Computed values

At the r2SCAN level, RbSc4Zr3N8 [R-3m] shows a unit-cell volume (hexagonal axes, 48 atoms) of 610.1 Å³.
According to MACE-MPA-0 (machine-learned potential), ScPtGaAl [Cmc21] has a unit-cell volume of 275.3 Å³ and a number of formula units Z of 4.
At the SevenNet-0 (machine-learned potential) level, Zn2SSe [Cm] shows a unit-cell volume of 175.1 Å³, a number of atoms in the cell of 8 and a volume per atom of 21.89 Å³.
According to PBEsol, ScInGeSiO7 [P1] has a unit-cell volume (Z = 1) of 134.6 Å³.
At the PBE level, YScInN3 [Cmmm] shows a unit-cell volume of 317.4 Å³, a number of formula units Z of 4 and a volume per atom of 13.22 Å³.
According to r2SCAN-L, rock-salt SrTe has a unit-cell volume (Z = 4) of 297.6 Å³.
According to PET-OMat-S (machine-learned potential), AlSnGe2C3N [Pm] has a unit-cell volume of 103.7 Å³ and a number of atoms in the cell of 8.
At the r2SCAN level, GeRuSiO6 [P-421m] shows a unit-cell volume (Z = 8) of 665.3 Å³.
At the PBE level, In2AlP2Bi [P3m1] shows a unit-cell volume (Z = 1) of 169.8 Å³.
At the r2SCAN level, pre-perovskite PbTiO3 [I4/m] shows a unit-cell volume of 588.6 Å³, a number of atoms in the cell of 40 and a volume per atom of 14.71 Å³.
At the vdW-DF-cx level, SrO4I2 [Ccce] (remark: doubtful: it relaxed to a cell whose proportions differ from the given one's by over 8%) shows a unit-cell volume of 524.0 Å³ and a number of formula units Z of 4.
At the r2SCAN+rVV10 level, LiBa8Ag7Te8F8 [I-4m2] shows a unit-cell volume (Z = 2) of 1569 Å³ and a volume per atom of 24.52 Å³.
According to r2SCAN+SOC, TaCu6Al5 [Cmmm] has a unit-cell volume (24 atoms) of 320.8 Å³.
At the r2SCAN level, LaPd3Si2 [Imma] shows a unit-cell volume (24 atoms) of 418.3 Å³.
According to TM, CaOsFeP2 [I-4m2] has a unit-cell volume of 149.6 Å³ and a number of atoms in the cell of 10.
According to r2SCAN+rVV10, Cd3Zn5Br16 [P2/m] has a unit-cell volume of 632.9 Å³ and a number of formula units Z of 1.
According to r2SCAN, Ga5Sn4 [I4/mmm] has a unit-cell volume of 402.1 Å³ and a number of formula units Z of 2.
According to HSE06+D3, CdSnI4 [P2/m] has a unit-cell volume (Z = 1) of 218.8 Å³.
According to r2SCAN, Ca2CuBi [Immm] has a unit-cell volume (8 atoms) of 212.3 Å³.
According to SevenNet-0 (machine-learned potential), Cu [Fm-3m] has a unit-cell volume of 47.15 Å³ and a number of atoms in the cell of 4.
According to r2SCAN, BaAgZn2Ga [C2] has a unit-cell volume of 226.4 Å³, a number of atoms in the cell of 10 and a volume per atom of 22.64 Å³.
According to r2SCAN, B5N4Sb [I-4m2] has a unit-cell volume of 164.5 Å³ and a number of atoms in the cell of 20.
According to r2SCAN, Hf5Al3C [P63/mcm] has a unit-cell volume of 324.4 Å³ and a number of atoms in the cell of 18.
According to r2SCAN, Sc3NiZn2 [P4/mmm] has a unit-cell volume of 104.7 Å³ and a number of atoms in the cell of 6.
According to HSE06, Zr2NiGeSi [C2/m] has a unit-cell volume (20 atoms) of 325.7 Å³.
According to PBEsol, Fe6InSb [P4/mmm] has a unit-cell volume of 104.8 Å³ and a number of formula units Z of 1.
At the r2SCAN level, CaScTeSe [R3m] shows a unit-cell volume (hexagonal axes) of 306.4 Å³ and a number of formula units Z of 3.
According to HISS, Ti4V2C3 [P31m] has a unit-cell volume of 107.4 Å³ and a number of formula units Z of 1.
At the OFR2 level, Ru2SnPb3 [Fmm2] shows a unit-cell volume of 500.6 Å³ and a number of formula units Z of 4.
At the r2SCAN level, Zr3TiN4 [Imma] shows a unit-cell volume of 368.9 Å³ and a number of formula units Z of 4.
At the PBEsol level, Ni4Ag5 [I4/mmm] shows a unit-cell volume (18 atoms) of 250.4 Å³.
According to HSE06, Pb2ZrTiO6 [R3m] has a unit-cell volume (hexagonal axes, 30 atoms) of 402.9 Å³ and a volume per atom of 13.43 Å³.